{"compound": "Zn3Mo2O9", "space_group": "P2_1/m", "method": "r2SCAN meta-GGA", "dNN(Mo–O) [Å]": 1.75, "dNN(Zn–O) [Å]": 1.94}